Simulation summary

According to vdW-DF-cx, Ga<sub>2</sub>NAs (Cm) has a conventional cell volume (24 atoms) of 409.8 Å³ and a volume per atom of 17.07 Å³.